First-principles data

r²SCAN run on NiAuAs₂ (No. 164) finished: plasma frequency = 5.76 eV, rms Fermi velocity = 7.64 ×10⁵ m/s, resistivity times mean free path = 11.8 ×10⁻¹⁶ Ω m², lowest plasma frequency = 4.75 eV, highest plasma frequency = 6.21 eV, resistivity times mean free path along best axis = 10.3 ×10⁻¹⁶ Ω m²
r²SCAN run on NiRh₄Ir₅ (No. 123) finished: plasma frequency = 8.20 eV, rms Fermi velocity = 5.83 ×10⁵ m/s, resistivity times mean free path = 4.51 ×10⁻¹⁶ Ω m², lowest plasma frequency = 7.26 eV, highest plasma frequency = 8.63 eV, resistivity times mean free path along best axis = 4.06 ×10⁻¹⁶ Ω m²
r²SCAN run on Ca₅Pd₂Ge (No. 140) finished: plasma frequency = 2.36 eV, rms Fermi velocity = 3.31 ×10⁵ m/s, resistivity times mean free path = 31.6 ×10⁻¹⁶ Ω m², lowest plasma frequency = 2.34 eV, highest plasma frequency = 2.39 eV, resistivity times mean free path along best axis = 29.0 ×10⁻¹⁶ Ω m²
r²SCAN run on Pd5Pt6Bi (Immm) finished: plasma frequency = 3.33 eV, rms Fermi velocity = 2.24 ×10⁵ m/s, resistivity times mean free path = 11.3 ×10⁻¹⁶ Ω m², lowest plasma frequency = 3.10 eV, highest plasma frequency = 3.56 eV, resistivity times mean free path along best axis = 10.5 ×10⁻¹⁶ Ω m²
r²SCAN run on Fe₂Ni₆Ge (No. 12) finished: plasma frequency = 4.70 eV, rms Fermi velocity = 3.75 ×10⁵ m/s, resistivity times mean free path = 12.4 ×10⁻¹⁶ Ω m², lowest plasma frequency = 3.97 eV, highest plasma frequency = 5.09 eV, resistivity times mean free path along best axis = 9.29 ×10⁻¹⁶ Ω m²
r²SCAN run on YTiAu₄ (No. 123) finished: plasma frequency = 2.97 eV, rms Fermi velocity = 3.98 ×10⁵ m/s, resistivity times mean free path = 24.7 ×10⁻¹⁶ Ω m², lowest plasma frequency = 1.80 eV, highest plasma frequency = 3.40 eV, resistivity times mean free path along best axis = 19.4 ×10⁻¹⁶ Ω m²
r²SCAN run on TaV2Sn (P4/mmm) finished: plasma frequency = 2.64 eV, rms Fermi velocity = 3.01 ×10⁵ m/s, resistivity times mean free path = 22.6 ×10⁻¹⁶ Ω m², lowest plasma frequency = 2.48 eV, highest plasma frequency = 2.72 eV, resistivity times mean free path along best axis = 22.1 ×10⁻¹⁶ Ω m²
r²SCAN run on RhPd3As2 (Ibam) finished: plasma frequency = 3.80 eV, rms Fermi velocity = 4.74 ×10⁵ m/s, resistivity times mean free path = 17.6 ×10⁻¹⁶ Ω m², lowest plasma frequency = 2.75 eV, highest plasma frequency = 4.35 eV, resistivity times mean free path along best axis = 14.1 ×10⁻¹⁶ Ω m²